Computed values

* LaMg2TaN4 (space group #31): DFT (r2SCAN) (remark: signs depend on the cell's orientation) electronic contribution to the electro-optic coefficient r33 1.10 pm/V, electronic contribution to the electro-optic coefficient r51 -0.94 pm/V, electronic contribution to the electro-optic coefficient r13 -0.89 pm/V, electronic contribution to the electro-optic coefficient r42 -0.51 pm/V, electronic contribution to the electro-optic coefficient r23 -0.54 pm/V
* VNi14Sb (space group #123): r2SCAN + spin-orbit coupling spin magnetisation 0.38 T
* 3R-MoSe2 (space group R3m), +2.4% biaxial strain in the (0001) plane: CHGNet 0.3.0+D3(BJ) (machine-learned potential) E_strain 12.83 meV/atom, direction-averaged in-plane stress σ_ip (positive for tension) 4.066 GPa
* ScPt0.476Ni0.524Sn (space group #189), random solid solution: DFT (r2SCAN) mean nearest-neighbor Sc–Pt bond distance 2.89 angstrom, mean nearest-neighbor Sc–Ni bond distance 2.88 angstrom, mean nearest-neighbor Pt–Sn bond distance 2.74 angstrom, mean nearest-neighbor Ni–Sn bond distance 2.65 angstrom
* I4/mcm Ta2Ni(101) on P-3m1 SrMg2N2(0001): r2SCAN+rVV10 minimum atom–atom distance between film and substrate 1.92 angstrom, interface dipole potential 2.58 eV
* AlSb (space group P42/mnm): r2SCAN+rVV10 volumetric mass density 4.03 g/cm^3 [expt.: AlSb (F-43m): density 4.26 g/cm³ (300 K)]
* NiCmO3 (space group #62): r2SCAN+U zz component of the Ni electric-field-gradient tensor in its principal axis system 0.49 ×10²¹ V/m², quadrupole asymmetry parameter for nickel 0.87, magnitude of e²qQ/h at the Ni site 1.93 MHz, highest ν_NQR(Ni) 1.08 MHz
* pyrite-type PtAs2(110)/chalcopyrite CuInTe2(110), fit 2: r2SCAN+rVV10 work of separation (WoS) 1.19 J/m2, minimum atom–atom distance between film and substrate 2.41 angstrom, interface dipole potential 0.242 eV